| crystal | space group | case | theory | remark | result |
|---|---|---|---|---|---|
| beta-Si$_{3}$N$_{4}$ | - | Vac$_\text{N}$-Si$_\text{N}$ pair | HSE | - | complex binding energy (positive if bound) for E$_{F}$ at the VBM -1.18 eV; complex binding energy (positive if bound) for E$_{F}$ at midgap 2.22 eV; complex binding energy (positive if bound) for E$_{F}$ at the CBM 0.79 eV; complex binding energy (positive if bound) for neutral defects 3.01 eV |
| corundum (Al$_{2}$O$_{3}$) | - | O$_\text{i}$-O$_\text{i}$ pair | HSE | O_i–O_i(-4) may not be converged | complex binding energy (positive if bound) for E$_{F}$ at the CBM 0.08 eV |
| c-Si | - | Ni$_\text{i}$-Se$_\text{Si}$ pair | HSE | - | complex binding energy (positive if bound) for Se$_\text{Si}^{••}$ + Ni$_\text{i}^{×}$ ⇌ (Se$_\text{Si}$–Ni$_\text{i}$)$^{••}$ -0.02 eV; complex binding energy (positive if bound) for Se$_\text{Si}^{•}$ + Ni$_\text{i}^{×}$ ⇌ (Se$_\text{Si}$–Ni$_\text{i}$)$^{•}$ 0.04 eV; complex binding energy (positive if bound) for Se$_\text{Si}^{×}$ + Ni$_\text{i}^{×}$ ⇌ (Se$_\text{Si}$–Ni$_\text{i}$)$^{×}$ 0.16 eV |
| alpha-quartz SiO$_{2}$ | P3$_{2}$21 | Mg$_\text{Si}$-C$_\text{Si}$ pair | HSE | the host may rearrange around C_Si–Mg_Si(+1); C_Si–Mg_Si can rearrange into a lower defect; the host may rearrange around Mg_Si(+1); a lower state of Mg_Si(+1) may be missing | complex binding energy (positive if bound) for C$_\text{Si}^{×}$ + Mg$_\text{Si}^{•}$ ⇌ (C$_\text{Si}$–Mg$_\text{Si}$)$^{•}$ 1.59 eV |
| wurtzite GaN | P6$_{3}$mc | Be$_\text{i}$-Li$_\text{Ga}$ pair | HSE | Li_Ga–Be_i can rearrange into a lower defect | complex binding energy (positive if bound) for Li$_\text{Ga}$′ + Be$_\text{i}^{••}$ ⇌ (Li$_\text{Ga}$–Be$_\text{i}$)$^{•}$ 3.01 eV |
| argutite (GeO$_{2}$) | - | Vac$_\text{Ge}$-F$_\text{O}$ pair | PBE0 | F_O–v_Ge can rearrange into a lower defect; v_Ge(-4) may not be converged; v_Ge can rearrange into a lower defect | complex binding energy (positive if bound) for F$_\text{O}^{•}$ + Vac$_\text{Ge}$′′′′ ⇌ (F$_\text{O}$–Vac$_\text{Ge}$)′′′ 2.70 eV |
| cassiterite (SnO$_{2}$) | - | In$_\text{Sn}$-Al$_\text{Sn}$ pair | r²SCAN | - | complex binding energy (positive if bound) for Al$_\text{Sn}^{×}$ + In$_\text{Sn}$′ ⇌ (Al$_\text{Sn}$–In$_\text{Sn}$)′ 0.11 eV; complex binding energy (positive if bound) for Al$_\text{Sn}$′ + In$_\text{Sn}$′ ⇌ (Al$_\text{Sn}$–In$_\text{Sn}$)′′ -0.33 eV |
| beta-Ga$_{2}$O$_{3}$ | - | H$_\text{i}$-Vac$_\text{O}$ pair | HSE | the atom fills the vacancy | complex binding energy (positive if bound) for Vac$_\text{O}^{×}$ + H$_\text{i}^{•}$ ⇌ (Vac$_\text{O}$–H$_\text{i}$)$^{•}$ 0.47 eV |
| 2H-MoS$_{2}$ | - | Vac$_\text{S}$-Ti$_\text{Mo}$ pair | HSE | - | complex binding energy (positive if bound) for Ti$_\text{Mo}^{×}$ + Vac$_\text{S}^{×}$ ⇌ (Ti$_\text{Mo}$–Vac$_\text{S}$)$^{×}$ 0.41 eV; complex binding energy (positive if bound) for Ti$_\text{Mo}$′ + Vac$_\text{S}^{×}$ ⇌ (Ti$_\text{Mo}$–Vac$_\text{S}$)′ 0.39 eV; complex binding energy (positive if bound) for Ti$_\text{Mo}$′′ + Vac$_\text{S}^{×}$ ⇌ (Ti$_\text{Mo}$–Vac$_\text{S}$)′′ 0.27 eV |
| sinoite (Si$_{2}$N$_{2}$O) | - | Vac$_\text{O}$-Vac$_\text{O}$ pair | r²SCAN | - | complex binding energy (positive if bound) for Vac$_\text{O}^{×}$ + Vac$_\text{O}^{••}$ ⇌ (Vac$_\text{O}$–Vac$_\text{O}$)$^{••}$ 0.05 eV; complex binding energy (positive if bound) for Vac$_\text{O}^{×}$ + Vac$_\text{O}^{×}$ ⇌ (Vac$_\text{O}$–Vac$_\text{O}$)$^{×}$ 0.12 eV; complex binding energy (positive if bound) for Vac$_\text{O}$′ + Vac$_\text{O}^{×}$ ⇌ (Vac$_\text{O}$–Vac$_\text{O}$)′ 0.66 eV; complex binding energy (positive if bound) for Vac$_\text{O}$′ + Vac$_\text{O}$′ ⇌ (Vac$_\text{O}$–Vac$_\text{O}$)′′ 0.45 eV |
| ordered Hf$_{0.5}$Zr$_{0.5}$O$_{2}$ | Pc | Mg$_\text{Hf}$-Al$_\text{Hf}$ pair, compositionally ordered alloy | r²SCAN | the host may rearrange around Al_Hf–Mg_Hf(+1); a lower state of Al_Hf–Mg_Hf(+1) may be missing; the host may rearrange around Mg_Hf(+1); a lower state of Mg_Hf(+1) may be missing | complex binding energy (positive if bound) for Al$_\text{Hf}^{×}$ + Mg$_\text{Hf}^{•}$ ⇌ (Al$_\text{Hf}$–Mg$_\text{Hf}$)$^{•}$ 1.01 eV |
| MgO | Fm-3m | N$_\text{O}$-N$_\text{O}$ pair | r²SCAN | - | complex binding energy (positive if bound) for N$_\text{O}^{•}$ + N$_\text{O}^{••}$ ⇌ (N$_\text{O}$–N$_\text{O}$)$^{•••}$ 3.75 eV; complex binding energy (positive if bound) for N$_\text{O}^{•}$ + N$_\text{O}^{•}$ ⇌ (N$_\text{O}$–N$_\text{O}$)$^{••}$ 2.20 eV; complex binding energy (positive if bound) for N$_\text{O}$′ + N$_\text{O}^{×}$ ⇌ (N$_\text{O}$–N$_\text{O}$)′ 0.54 eV; complex binding energy (positive if bound) for N$_\text{O}$′ + N$_\text{O}$′ ⇌ (N$_\text{O}$–N$_\text{O}$)′′ -0.53 eV |
| InGaZnO$_{4}$ | P2/m | N$_\text{O}$-Al$_\text{Zn}$ pair, compositionally ordered alloy | r²SCAN | - | complex binding energy (positive if bound) for Al$_\text{Zn}^{•}$ + N$_\text{O}^{×}$ ⇌ (Al$_\text{Zn}$–N$_\text{O}$)$^{•}$ -0.05 eV; complex binding energy (positive if bound) for Al$_\text{Zn}^{•}$ + N$_\text{O}$′ ⇌ (Al$_\text{Zn}$–N$_\text{O}$)$^{×}$ 0.75 eV |
| 4H-SiC | - | N$_\text{C}$-Ga$_\text{Si}$ pair | HSE | - | complex binding energy (positive if bound) for Ga$_\text{Si}$′ + N$_\text{C}^{•}$ ⇌ (Ga$_\text{Si}$–N$_\text{C}$)$^{×}$ 0.96 eV |
| 2H-AlN | - | N$_\text{i}$-S$_\text{N}$ pair | HSE | S_N–N_i(+4) has rearranged away from the named sites; S_N–N_i(+4) may not be converged | complex binding energy (positive if bound) for S$_\text{N}^{•}$ + N$_\text{i}^{•••}$ ⇌ (S$_\text{N}$–N$_\text{i}$)$^{••••}$ -0.58 eV |
| baddeleyite-type HfO$_{2}$ | - | In$_\text{Hf}$-C$_\text{O}$ pair | HSE | - | complex binding energy (positive if bound) for C$_\text{O}^{••••}$ + In$_\text{Hf}$′ ⇌ (C$_\text{O}$–In$_\text{Hf}$)$^{•••}$ 1.43 eV; complex binding energy (positive if bound) for C$_\text{O}^{•}$ + In$_\text{Hf}$′ ⇌ (C$_\text{O}$–In$_\text{Hf}$)$^{×}$ 0.72 eV; complex binding energy (positive if bound) for C$_\text{O}$′′ + In$_\text{Hf}$′ ⇌ (C$_\text{O}$–In$_\text{Hf}$)′′′ -0.19 eV |